Calculated properties

When trigonal BaPb2Cl6 (P-31m, trigonal) is calculated with DFT-r2SCAN, the unit cell volume (9 atoms) is 314.8 Å³.
We ran r2SCAN+D4 on tetragonal BiCdO2I (I4mm, tetragonal) and found that its volume of the unit cell is 205.4 Å³, its number of formula units Z is 2 and its volume per atom is 20.54 Å³.
When ZnNi3B4O10 (P1) is calculated with r2SCAN+U, the cell volume V (Z = 1) is 169.6 Å³.
We ran Stillinger-Weber (force field) on Zn4SSe2Te (P3m1) and found that its cell volume V is 189.2 Å³ and its number of formula units Z is 1.